{"formula": "orthorhombic InSn8", "sg": "Imma, #74", "xc": "DFT-HSE06", "calculated least direct gap [eV]": 0.76}